First-principles data

## monoclinic AuInHfF₆ (P2₁)
DFT (r2SCAN) results
unit cell volume (72 atoms): 1025 Å³

## KSnCl3 (Pnma)
r2SCAN+rVV10 results
unit cell volume: 550.8 Å³
number of atoms in the cell: 20
volume per atom: 27.54 Å³